Calculated properties

[r2SCAN meta-GGA] tetragonal CdPb6Se7 (space group I4/mmm), biaxial ε∥ = -0.5%, (110) plane: energy relative to the unstrained cell = 0.587 meV/atom, mean in-plane stress, positive in tension = -0.668 GPa